DFT results

Compound & Symmetry & System & Theory & Remark & Result \\
\hline
FrSc$_{5}$Te$_{8}$ & C2/m & - & r²SCAN+rVV10 & - & EFG tensor eigenvalue V$_{zz}$ for Fr 17.6 ×10²¹ V/m²; quadrupole asymmetry parameter for francium 0.36 \\
a-Sb–S (30 at.% Sb and 70 at.% S) & - & - & r²SCAN & a learned potential made the glass & static relative permittivity 13.8 \\
LaIr2SnAs & P4/nmm & - & r²SCAN & - & absorption cross section per unit volume of a small sphere in water from 400 to 700 nm 15 μm²/μm³; absorption cross section per unit volume of a small sphere in water from 700 to 1350 nm 6.3 μm²/μm³ \\
Al$_{2}$MoTi$_{3}$ & P4/mmm & at 8 GPa & LAK & - & calculated electronic band gap 0.00 eV \\
tricalcium tungstate (Ca$_{3}$WO$_{6}$) & R$\bar{3}$ & N replacing O, site 18f at 0.03 0.18 0.9, in the growth that favours it most & r²SCAN with HSE06 band edges & - & formation energy at the VBM for charge state +2 -0.69 eV; formation energy at the VBM for charge state +1 0.95 eV; formation energy at the VBM for charge state 0 2.61 eV; formation energy at the VBM for charge state -1 4.54 eV \\
RhRu$_{4}$Ta$_{5}$ & P4/mmm & - & r²SCAN & - & heat of formation -0.37 eV atom⁻¹ \\
AsIn$_{4}$P$_{3}$ & P3m1 & +1.6% uniaxial strain along [0001] & PBEsol+D3 & - & strain energy 2.356 meV per atom; stress along the uniaxial loading direction (positive for tension) 1.806 GPa \\
AcCuTeO6 & P312 & - & PBEsol+SOC & - & magnetic moment 0.22 Bohr magnetons per atom \\